formula, symmetry, case, theory, remark, result
La5 S7, C2/m, -, r2SCAN+rVV10, -, stiffness coefficient c44 21.1 GPa; stiffness coefficient c55 31.9 GPa; stiffness coefficient c66 44.0 GPa; stiffness coefficient c15 -6.1 GPa; stiffness coefficient c25 -2.6 GPa; stiffness coefficient c35 -1.2 GPa
N1 P1 Sr2, Cm, -, PBEsol, doubtful: the cell and its end members may not have kept one structure, SrN–SrP mixing energy (C2/m endmembers as reference) 99.55 meV/atom
PtAu5, Cmmm, -, r2SCAN, -, interband part of Im ε(ω) at a photon energy of 3 eV 7.6; interband part of Im ε(ω) at a photon energy of 5 eV 5.2
O4 V2 Zn1, P1, -, r2SCAN+U, -, electron DOS mass m_de 7.8 m_0; N_c at 300 K 5.5e+20 per cm³; energy difference from the first conduction band to the next with the same spin 0.04 eV; effective mass of a hole (m*_h) 22 m_0; valence band DOS mass 9.1 m_0; effective density of states in the valence band at 300 K 6.9e+20 per cm³
Ba2 Cd1 N2, I4/mmm, uniaxial strain ε = -0.5% along [110], r2SCAN, doubtful, average electron effective mass 0.78 m_0
Ba2ZnGe2OS6, P-421m, -, r2SCAN, -, specific heat c at T = 300 K 0.389 kJ/(kg K)
Cl5 K4 Tl1, I4/m, -, r2SCAN shifted to the HSE06 gap + spin-orbit coupling, -, direct optical absorption onset E_onset at 1 μm⁻¹ 4.43 eV; calculated blueshift of the absorption onset from the bandgap 0.00 eV; direct optical absorption onset E_onset at 10 μm⁻¹ 4.43 eV; direct optical absorption coefficient α at λ = 589 nm 0.00 per μm; photovoltaic efficiency limit of a 0.5 μm film from direct optical transitions 0.0 %
Cu1 Ge1 Sc1 (10-10), P-62m, terminated by Cu1 Ge1 Sc1 over Cu, r2SCAN, -, WF 3.69 eV
pseudolyonsite (Cu3V2O8), -, "(001) facet, terminated by O (out of VO) over O, V (out of VO) and Cu, from the bulk band edges", r2SCAN, -, VBM depth below vacuum 7.97 eV
Ag3 Cu1 Pd12, P4/mmm, "neutral Pd_Ag (site 1 of 2), 32 atoms/cell", BEEF-vdW, -, DOS near E_F (about ±0.4 eV) 1.140 states/eV per atom
Ca1 In2 Te4 U1, P2/m, -, r2SCAN+rVV10, -, magnetization M 0.28 μB/atom
Li1 Pt1 Sc1 Si1, F-43m, -2% (001) biaxial strain, r2SCAN, -, atomic volume 14.5 Å³ per atom
B1 La1 Pd2 Pt1, P4mm, -, r2SCAN, -, atomic volume 16.8 Å³ per atom
B4 Ba1 O12 Ti3, C2, -, r2SCAN+U, -, stiffness coefficient c46 -3.0 GPa
Hf1 Pd6 V1, Fm-3m, -, r2SCAN, -, compression modulus 184 GPa
perovskite-type RbTaO3 (211), -, -, r2SCAN, -, surface energy γ 0.74 J m⁻²